formula	space group	case	functional	remark	energy of formation [eV per atom]	expt.
AgB	P-3m1, No. 164	-	RPA@r2SCAN	-	0.5	-
ZnAl2TiN4	Pc, No. 7	-	r²SCAN	-	-1.3	-
body-centered tetragonal NbO2	I41/a, No. 88	-	optB88-vdW	-	-2.8	formation enthalpy -796.6 kJ/mol (298 K)
BBr3	P63/m	-	r2SCAN+rVV10	-	-0.6	-
Pu2CS	R-3m, No. 166	-	r²SCAN	-	-1.2	-
Ru2Co2Ag	I4mm, No. 107	-	PET-OMat-S (machine-learned potential)	-	0.3	-
HfZrPtSe6	Cm, No. 8	-	r²SCAN	doubtful: it includes the strain energy of another functional's geometry	-1.1	-
Cu3Mg(OH)6Cl2	P-3m1	-	B3LYP	-	-1.2	-
BaCaGa3	Cmcm, No. 63	-	r²SCAN	-	-0.5	-
SrYSe2	R-3m, No. 166	-	r2SCAN+rVV10	-	-2.2	-
Ba3Ta2Se9	P21/c	-	r2SCAN+rVV10	-	-1.5	-
TlPbCu2F8	I-4, No. 82	-	r²SCAN	-	-2.0	-
In3Ga8Sn3	Immm, No. 71	-	r²SCAN	-	0.1	-
Sr3SbN	P63/mmc, No. 194	-	r2SCAN+rVV10	-	-1.1	-
PuMnAl2	Cmcm, No. 63	-	r²SCAN	-	-0.4	-
CaNiSn3	Cmmm, No. 65	-	r²SCAN	-	-0.4	-
NbRhCuIn	F-43m, No. 216	-	PBEsol	-	-0.2	-
Na2AlVF7	Imma	-	r2SCAN+U	-	-3.3	-
Ca2Ni0.5Co0.5WO6	P21/c, No. 14	random alloy	r2SCAN+U	-	-2.6	-
Na2SO3	P-3	-	RPBE	-	-1.5	formation enthalpy -260.6 kcal/mol (hexagonal)
P13C2	R-3m, No. 166	-	PET-MAD-S 1.6 (machine-learned potential)	-	0.8	-
IrCo2Al3	Cmmm, No. 65	-	PBEsol	-	-0.7	-
RbHCl2	I4/mcm	-	PET-OMat-S+D3(BJ) (machine-learned potential)	-	-1.5	-
Hf2TiP2	P4/mbm	-	r²SCAN	-	-1.2	-